Computed values

| formula | symmetry | method | plasma frequency ωp [eV] | square root of the mean-square Fermi velocity [×10⁵ m/s] | electrical resistivity times electron MFP [×10⁻¹⁶ Ω m²] | lowest free-carrier plasma energy [eV] | ωp,max [eV] | figure of merit ρλ along the optimal transport axis [×10⁻¹⁶ Ω m²] |
|---|---|---|---|---|---|---|---|---|
| AlPt4Mg2La | R-3m | r²SCAN | 4.36 | 5.67 | 16.4 | 3.58 | 4.70 | 14.4 |